DFT results

Rh3Te2 (Ibam) by r2SCAN -> unscreened plasma energy of free electrons 3.26 eV, least unscreened plasma energy over polarisations 3.08 eV, lowest plasmon 20.96 eV, sunlight absorbed by an opaque piece 43 %, daylight through a 10 nm film 20 %, width of hyperbolic range 0.00 eV
Ba2Cd2As3 (C2/m) by r2SCAN+rVV10 and r2SCAN -> electron Frohlich coupling 0.509, electron polaron binding 10 meV, electron polaron mass 0.26 m_e, hole Frohlich coupling 0.688, hole polaron binding 14 meV, hole polaron mass 0.42 m_e
Rb2K2V2O7 (C2/m, monoclinic) by r2SCAN shifted to the HSE06 gap -> refractive index at 589 nm (at 43° from c) 1.72, refractive index at 589 nm (along b) 1.81, refractive index at 589 nm (at 30° from a) 1.82
Ca2ZnGa (Amm2, orthorhombic) by r2SCAN -> reflectance (450 nm) 55 %, reflectance (550 nm) 52 %, reflectance (633 nm) 66 %, reflectance (650 nm) 66 %
Hf2Rh6B (Fm-3m, cubic) by r2SCAN -> unscreened plasma energy of free electrons 4.72 eV, lowest plasmon 12.24 eV, sunlight absorbed by an opaque piece 46 %, daylight through a 10 nm film 22 %, mean interband ε2 from 800 to 2500 nm 27
C-type Y2O3, (Ca_Y + v_Y) complex by r2SCAN (remark: the host may rearrange around Ca_Y–v_Y(0); the host may rearrange around Ca_Y–v_Y(-1)) -> transition level above valence band (0/-1) 0.32 eV
CaCu2GaAl (P4/nmm, tetragonal) by r2SCAN -> electrons per atom (filled shells, Cu 3d) 9.7, band centre from the Fermi level (filled shells, Cu 3d) -3.44 eV, electrons per atom (filled shells, Ga 4s) 1.3, band centre from the Fermi level (filled shells, Ga 4s) -6.25 eV, electrons per atom (filled shells, Ga 4p) 2.6, band centre from the Fermi level (filled shells, Ga 4p) -2.89 eV
PoTe3Se8 (P2/m, monoclinic) by vdW-DF2 -> volume 32.1 Å³ per atom
CdGaF5·7H2O (P-1, triclinic) by HSE06 -> calculated band gap 6.64 eV
SrMgRu2Ge2 (P4mm, tetragonal) by r2SCAN -> states at the Fermi level per eV per atom of its element (Sr 4d) 0.24, states at the Fermi level per eV per atom of its element (Ru 4d) 0.52, states at the Fermi level per eV per atom of its element (Ge 4s) 0.032, states at the Fermi level per eV per atom of its element (Ge 4p) 0.29
ThPb (R-3m) by PBEsol+SOC (remark: doubtful) -> density of states within about 0.2 eV of the Fermi level 0.777 states/eV per atom, mean Fermi velocity 4.661 10⁵ m/s
K2Mg5Sn3 (I4/mmm, tetragonal) by HSE06 + spin-orbit coupling -> undoped Seebeck coefficient with scattering by density of states (300 K) -26 μV/K, undoped Seebeck coefficient with scattering by density of states (600 K) -72 μV/K, undoped Seebeck coefficient with scattering by density of states (900 K) -90 μV/K